{"formula": "β-bismuth(III) arsenate", "xc": "SCAN+rVV10", "formation energy from the elements [eV atom⁻¹]": -1.5, "measured": "BiAsO4 (phase not stated): formation enthalpy = -795.21 kJ/mol (298.15 K)"}
{"formula": "orthorhombic Mn2Co3Al(131) slab", "sg": "#65", "xc": "r²SCAN", "surface energy γ [J/m^2]": 2.4}
{"formula": "Hf4O", "sg": "Fdd2", "case": "(010) surface, 13.9 Å film", "xc": "HSE06", "theoretical E_gap [eV]": 0.0}
{"formula": "La3AlS6", "sg": "Cmc21", "case": "(110) surface", "xc": "r²SCAN", "surface IP [eV]": 5.1}
{"formula": "hexagonal Fr2ZnCdAs2", "sg": "#187", "case": "(1+1) SL", "xc": "r2SCAN+SOC", "cell volume per atom [Å3/atom]": 34}
{"formula": "BiTiS2", "sg": "P2/c", "xc": "r²SCAN", "absorptive part of the interband relative permittivity at 3 eV": 7.2, "absorptive part of the interband relative permittivity at 5 eV": 7.1}
{"formula": "trigonal SrMgPCl", "sg": "#156", "xc": "PET-OMAD-S+D3(BJ) (machine-learned potential)", "lowest q = 0 optical phonon frequency ν_opt (minus sign if imaginary) [1/cm]": 129.0, "directionally averaged lattice thermal conductivity κL at 300 K [W/mK]": 6.160, "κ_lat ⊥ c at 300 K [W/mK]": 7.259, "κL,c(300 K) [W/mK]": 3.960, "Tr(κL)/3 at 300 K with zero isotopic mass variance [W/mK]": 6.231}
{"formula": "rhombohedral SrMgAg4Sn2", "sg": "#166", "xc": "OFR2", "N(E) within ~0.2 eV of EF [states/eV per atom]": 0.286}
{"formula": "hexagonal LiErSn", "sg": "#186", "xc": "r²SCAN", "average QTAIM charge of Li [e]": 0.84, "average QTAIM charge of Er [e]": 1.46, "average QTAIM charge of Sn [e]": -2.30}
{"formula": "monoclinic Ca4Fe3CrO10", "sg": "#14", "xc": "r2SCAN+U", "electron effective mass [m_0]": 20.00}
{"formula": "orthorhombic NaLuFeO3", "sg": "#63", "xc": "HSE06", "theoretical minimum direct energy gap [eV]": 2.45}
{"formula": "monoclinic La4P2TeSe", "sg": "#10", "xc": "r2SCAN+rVV10", "ρλ product along the least favorable axis [×10⁻¹⁶ Ω m²]": 30.3}
{"formula": "cubic AgCu3Ni4O12", "sg": "#204", "xc": "r2SCAN+U", "saturation magnetic polarisation Js [T]": 0.13, "electron spin polarisation at εF [%]": 100}
{"formula": "Fr2AgSbBr2Cl4", "sg": "I4/mmm", "xc": "r²SCAN", "lowest q = 0 optical phonon frequency ν_opt (minus sign if imaginary) [1/cm]": 24.77, "direction-averaged optical dielectric constant": 4.409, "zero-frequency electronic refractive index (directional average)": 2.100, "extraordinary minus ordinary refractive index": 0.173}
{"formula": "U2OsAl3", "sg": "P63/mmc", "xc": "r²SCAN", "Re εr at 633 nm wavelength": 4.7, "imaginary part of the dielectric constant at a wavelength of 633 nm": 32}
{"formula": "tetragonal Al2SiTe", "sg": "#122", "xc": "r2SCAN+rVV10 and r2SCAN", "remark": "signs depend on the cell's orientation", "piezoelectric charge constant (d14) [pC/N]": 3.9, "piezoelectric charge constant (d36) [pC/N]": 4.1}